First-principles data

MnPd3Cu2 [Cmmm]
functional: r2SCAN meta-GGA
mean Bader charge on manganese atoms: 0.91 e
mean Bader charge on palladium atoms: -0.44 e
mean Bader charge on copper atoms: 0.20 e

K2SrCr2O8 [R-3m]
functional: HSE06 hybrid DFT
high-frequency relative permittivity: 2.97
refractive index: 1.72
refractive index anisotropy (Δn): 0.069
sub-gap reflectivity R: 0.070
electronic polarizability αe: 18.3 Å³ per formula unit

Sr3Rh4Ge4 [Immm]
functional: r2SCAN meta-GGA
avg. Bader vol. (Sr): 18.2 Å3
avg. Bader vol. (Rh): 23.2 Å3
avg. Bader vol. (Ge): 20.8 Å3

Ca2RhH5 [I4mm]
functional: r2SCAN meta-GGA
E_f: -0.68 eV/atom

Sc4C2SbTe [P-6m2]
functional: SevenNet-0 (machine-learned potential)
lowest zone-center optical phonon frequency (negative if imaginary): 61.26 1/cm

Ca12As5N2 [C2/m]
functional: r2SCAN+rVV10
mean Bader charge on calcium atoms: 1.31 e
mean Bader charge on arsenic atoms: -2.29 e
mean Bader charge on nitrogen atoms: -2.11 e

tetragonal Sm2O2Te(103) with a hexagonal BaAgP(0001) overlayer
functional: r2SCAN+rVV10
interface separation energy: 0.431 J m-2
shortest film–substrate distance: 2.69 angstrom
interfacial dipole energy: -0.984 eV

Cr3Ti4(PO4)6 [P-1]
functional: r2SCAN+U
avg. Bader vol. (Cr): 11.6 Å3
avg. Bader vol. (Ti): 8.4 Å3
avg. Bader vol. (P): 2.8 Å3
avg. Bader vol. (O): 14.2 Å3

Ta2V3Rh [P63/mmc]
functional: r2SCAN meta-GGA
Vzz(Ta): -1.99 ×10²¹ V/m²
ηQ(Ta): 0.00
magnitude of CQ(Ta): 153 MHz
highest Ta NQR frequency: 32.8 MHz
Vzz(V): -2.81 ×10²¹ V/m²
ηQ(V): 0.21

Mg5In4Ga [P4/mmm], neutral Ga vacancy, 40-atom cell, from the pure elements
functional: DFT-LDA
remark: doubtful: it includes the strain energy of another functional's geometry
defect formation enthalpy ΔHf: 0.62 eV

monoclinic La2SiO5(100) with a MgCu2-type ScNi2(110) overlayer
functional: r2SCAN+rVV10
remark: this method failed a lab check: work of separation
interface separation energy: 1.59 J m-2

BaMg3Ni [Pm-3m]
functional: r2SCAN meta-GGA
E_f: -0.05 eV/atom

molybdenum monocarbide [P63/mmc]
functional: OFR2
E_f: -0.06 eV/atom
lab value: MoC (simple hexagonal, P-6m2): formation enthalpy -8.4 kJ/mol, or -0.0435 eV/atom (298 K)

Ir5ZnGa4 [P4/mmm]
functional: r2SCAN meta-GGA
total DOS at the Fermi energy calculated with SOC: 0.14 per eV per atom

Sr2YSe3 [P-3m1]
functional: r2SCAN+rVV10
bulk elastic modulus: 59 GPa

CuNiF5 [P-1]
functional: r2SCAN+U
remark: has imaginary modes; may be too low, without LO-TO splitting
highest lattice vibrational frequency: 671 1/cm

Ba3Zn2Sb2As2 [C2/m]
functional: r2SCAN+rVV10
Re(ε) at 633 nm: 16
ε2 at 633 nm: 5.2

beta-sodium ferrite
functional: r2SCAN+U
rms vibrational amplitude of sodium along a single axis at T = 298 K: 0.118 angstrom
rms vibrational amplitude of iron along a single axis at T = 298 K: 0.084 angstrom
rms vibrational amplitude of oxygen along a single axis at T = 298 K: 0.103 angstrom

Y12InAl7 [I4/mcm]
functional: r2SCAN meta-GGA
shear modulus G: 40.7 GPa
elastic modulus: 99.2 GPa
negative ratio of transverse to axial strain: 0.22
theoretical density: 4.24 g/cm^3
K: 58.9 GPa
universal anisotropy factor AU: 0.10

Ca2Cu2In [C2/c]
functional: r2SCAN meta-GGA
average volume per atom: 22.3 Å3/atom

TlBi7O8Cl8 [P4mm], (001) face
functional: r2SCAN+rVV10
surface energy: 0.20 J m-2

Sr3Ir7Zn2 [R-3m]
functional: r2SCAN meta-GGA
Vzz(Zn): -9.25 ×10²¹ V/m²
ηQ(Zn): 0.00
magnitude of CQ(Zn): 27.3 MHz
highest Zn NQR frequency: 8.18 MHz

Al3Ti4Ta2NbO20 [Pnc2]
functional: r2SCAN meta-GGA
average volume per atom: 10.2 Å3/atom

Hg3Zn2Te5 [I-4m2]
functional: r2SCAN+rVV10
calculated minimum direct band gap: 0.283 eV